When ZnMnS2 (space group P-4m2) is calculated with r2SCAN, the Debye mean of the sound speeds is 2.90 km/s, the highest sound speed in any direction is 5.55 km/s, the lowest sound speed in any direction is 2.02 km/s, the acoustic impedance of a polycrystal is 19.6 MRayl and the least lattice thermal conductivity at 300 K by Cahill's model is 0.71 W/(m K).